First-principles data

Ti₄C₃O (space group R3̄m, rhombohedral), (011̄8) surface, terminated by Ti₄C₃O over Ti₄C₃O by r2SCAN => surface energy 1.7 J/m²
BiSbTe₃ (space group P2/m, monoclinic), Ti incorporated on the Bi sublattice (TiBi) by r²SCAN+rVV10 with HSE06 band edges => unpaired electrons (charge +1) 0.00, unpaired electrons (charge 0) 1
PdIr₂Ni (space group R3̄m, rhombohedral) by r²SCAN + SOC => orbital moments (spins along c, Ir) -0.013 μB
AsN₂H₆ (space group P1̄, triclinic) by r²SCAN+rVV10 => nearest neighbours (N–H) 1.02 Å, nearest neighbours (As–As) 2.29 Å
VNi6Cu2 (space group P-62m) by r2SCAN => interband ε2 (0.5 eV) 84, interband ε2 (0.75 eV) 82, interband ε2 (1 eV) 57, interband ε2 (1.25 eV) 50, interband ε2 (1.5 eV) 39, interband ε2 (2 eV) 29
wurtzite MgO (space group P6₃mc, hexagonal), 600 K by r2SCAN => frequency below which heat is carried (50%) 187 cm-1, frequency below which heat is carried (90%) 354 cm-1
Zn₂HgMgTe₄ (space group P3m1, trigonal), -1% (0001) biaxial strain by HSE06 => strain normal to the (0001) plane 0.635 %
BiAu₂P₂ (space group C2/m, monoclinic) by r2SCAN => electrons per atom (filled shells, P 3p) 3.6, band centre from the valence band top (filled shells, P 3p) -4.09 eV
ZnCdTe₂ (space group R3m, rhombohedral) by r²SCAN+rVV10 => vibrational free energy (50 K) 19 meV/atom, vibrational free energy (100 K) 11 meV/atom, vibrational free energy (200 K) -18 meV/atom, vibrational free energy (298 K) -59 meV/atom, vibrational free energy (600 K) -229 meV/atom, vibrational free energy (1000 K) -514 meV/atom
Cd₂MgTe₃ (space group Cc, monoclinic) by LDA => electron effective mass 0.09 electron masses
GaAu₃Ba₂ (space group Pmm2, orthorhombic) by PBEsol => density of states within about 0.2 eV of the Fermi level 0.548 states/eV per atom, shear modulus (Hill average) 17.75 GPa, Young's modulus (Hill average) 47.71 GPa, Poisson's ratio (Hill average) 0.344, longitudinal speed of sound in a polycrystal 2.788 km/s, transverse speed of sound in a polycrystal 1.360 km/s
Rb2HgAcF8 (space group P-1) by HSE06 => theoretical least direct gap 2.44 eV, theoretical band gap with spin-orbit coupling 2.12 eV
M-TaGdO₄ by r2SCAN => hole mass (at 7° from the normal to the ab plane) 1.2 m_e, hole mass (at 7° from a) 3.1 m_e, hole mass (along b) 6.3 m_e
CdHgO₂ (space group R3̄m, rhombohedral), interstitial Cd (Cdᵢ) by r²SCAN with HSE06 band edges (remark: further charges may be stable) => transition level above valence band (+2/+1) 1.64 eV
Rb₂PBr₅ (space group I4mm, tetragonal) by r2SCAN => volume 36 Å³ per atom
CaCd2ZnS4 (space group R3m) by SCAN+rVV10 (remark: doubtful: the cell isn't fully relaxed) => formation energy -1.1 eV per atom
Ag₂SrSiSe₂S₂ (space group C2, monoclinic), (100) surface, terminated by Ag over SeS by r2SCAN => outer atoms move out from slab middle (Ag) -0.28 Å
CmBrCl₂ (space group Pm, monoclinic) by r²SCAN+rVV10 => sizes of spin moments (with spin-orbit coupling, Cm) 6.60 μB
CClAs (space group I4mm, tetragonal) by HSE06+BSE => binding energy of the lowest direct exciton 3.396 eV, energy of the lowest bright exciton 3.180 eV
CoSeO₃·H₂O (space group P2₁/c, monoclinic) by r²SCAN+U+rVV10 => bulk over shear modulus 1.61, longitudinal sound speed 4.00 km/s, transverse sound speed 2.33 km/s, mean sound speed 2.59 km/s, Debye temperature 349 K, minimum lattice thermal conductivity 0.99 W/(m K)
Co2GaGe (space group Fm-3m) by r2SCAN (remark: without LO-TO splitting) => highest zone-center phonon 219 cm⁻¹
AgAu₃La₂Si₄ (space group P4̄m2, tetragonal) by r2SCAN => density of states within about 0.4 eV of the Fermi level 0.305 states/eV per atom
Zn₂PdCaGe (space group Imm2, orthorhombic) by r2SCAN => states at the Fermi level 0.47 per eV per atom
Fm-3m Cu(110) on R-3m HgIn(01-12) by r²SCAN+rVV10 => work of separation 2.26 J/m², shortest distance across 2.67 Å, contact potential 0.53 eV